Simulation summary

Task: estimate the DFT-r2SCAN result for BaSr2Pt2 (P4/mbm).
Answer: mean Bader charge (Ba) 0.69 e, mean Bader charge (Sr) 1.29 e and mean Bader charge (Pt) -1.63 e